DFT results

r2SCAN+rVV10 gives Na2SiO2(OH)2·5H2O [P21, no. 4] a conventional cell volume of 398.9 Å³ and a number of formula units Z of 2.
DFT-r2SCAN predicts that Hg2Sn2As3Sb [C2, no. 5] has a unit cell volume of 480.8 Å³ and a number of formula units Z of 2.